First-principles data

HgBeS2 [P3m1]
functional: PET-MAD-S 1.6 (machine-learned potential)
volume: 20 Å³ per atom

MgPo [P63mc]
functional: HSEsol
volume: 36 Å³ per atom

Li2NaSb [Fm-3m]
functional: r2SCAN+rVV10
formation energy: -0.7 eV per atom

VMoS4 [Pmma], 2D sheet, 3L
functional: LDA
cleavage energy: 0.4 J/m²

MgCdTe2 [P-4m2]
functional: PBEsol
remark: without LO-TO splitting
highest zone-center phonon frequency: 257 cm⁻¹

NbLiO2 [P6_3/mmc]
functional: HSE06@PBE
computed smallest direct gap: 2.430 eV

C15 Pt2Na [Fd-3m]
functional: r2SCAN, for the best-conducting or the mean polarisation
remark: above a zero of ε1 at 1.29 eV that is too damped to count
energy of the lowest plasmon for the best-conducting or the mean polarisation: 21.10 eV

AlPd2Mg [Fm-3m]
functional: r²SCAN
volume: 15 Å³ per atom